compound	symmetry	system	functional	remark	highest Γ-point phonon frequency [cm⁻¹]
HgZnS2	Cm	-	r2SCAN	without LO-TO splitting	322
Ba2AuP	R3m	-	MACE-MPA-0 (machine-learned potential)	without LO-TO splitting	181
La4Ru3Cu	Pmm2	-	PET-OMat-S (machine-learned potential)	without LO-TO splitting	172
Ga3AlAs2Sb2	R3m	-	r2SCAN	without LO-TO splitting	362
GeSi2	Imma	[010] axis strained uniaxially by -1%	r2SCAN	without LO-TO splitting	509
Pr2Ag2ZnHgGa4	C222	-	PET-OMat-S (machine-learned potential)	without LO-TO splitting	233
Mg3CdO4	P3m1	-	PBEsol	without LO-TO splitting	640
Hf2TiS4Se2	P3m1	on the lattice of Hf2SnS4Se2	rVV10	without LO-TO splitting	303